Computed values

| crystal | space group | theory | result |
|---|---|---|---|
| LiCl | I4/mmm | PBEsol | unit cell volume (4 atoms) 66.10 Å³ |
| LaGa3O3 | P1 | r2SCAN | unit cell volume 237.9 Å³; number of formula units Z 2 |
| LiSnBi | F-43m | PET-OMat-S (machine-learned potential) | unit cell volume (Z = 4) 388.9 Å³ |
| MgNbNi2 | Fm-3m | HISS | unit cell volume (Z = 4) 218.8 Å³; volume per atom 13.68 Å³ |